Simulation summary

Task: estimate the LDA result for BaAg2SnSi (I4mm).
Answer: cell volume V 226.1 Å³ and number of formula units Z 2

Q: What does r2SCAN+D3(BJ)-ATM give for Hf5Mo (Cmmm)?
A: The conventional cell volume is 250.7 Å³ and the number of atoms in the cell is 12.

Q: What does PBEsol give for UCoAs2 (P4/nmm)?
A: The volume of the conventional unit cell is 134.9 Å³ and the number of formula units Z is 2.

Task: estimate the r2SCANh result for LiSr3Zr4(AsO4)8 (P1).
Answer: conventional cell volume (Z = 1) 724.3 Å³

Task: estimate the MACE-MPA-0 (machine-learned potential) result for GdGeSn (I-4m2).
Answer: conventional cell volume (12 atoms) 308.2 Å³

Q: What does r2SCAN give for TaVGeC (P-3m1)?
A: The cell volume V is 103.9 Å³ and the number of atoms in the cell is 8.

Task: estimate the r2SCAN result for SrTlIn3 (I-4m2).
Answer: unit cell volume 300.6 Å³ and number of formula units Z 2

Task: estimate the PBE+D3(BJ) result for Cu2AsBr (P3m1).
Answer: unit cell volume (Z = 3) 242.4 Å³

Task: estimate the PET-OMAD-S (machine-learned potential) result for CsLi2Br3 (P-4m2).
Answer: volume of the unit cell (Z = 1) 173.6 Å³ and volume per atom 28.93 Å³

Task: estimate the PBEsol result for YCuZn5 (P4/mmm).
Answer: unit-cell volume 117.7 Å³ and number of formula units Z 1

Q: What does r2SCAN give for Cu2SnS3 (dicopper tin trisulfide) (Cm)?
A: The conventional cell volume (12 atoms) is 239.7 Å³.

Task: estimate the r2SCAN result for LiIn5P4Te2 (R3m).
Answer: unit cell volume (hexagonal axes) 1005 Å³ and number of atoms in the cell 36